* GeHSeF [P2_1, No. 4], start: r²SCAN: G0W0 from r2SCAN least direct gap by G0W0 from r2SCAN 1.99 eV, excess of the least direct gap over the band gap by G0W0 from r2SCAN 0.00 eV